With HSE06, we obtain for Rb₂K₃O₃ [Cm] a magnitude of the largest O magnetic moment within atomic spheres of 0.54 μB.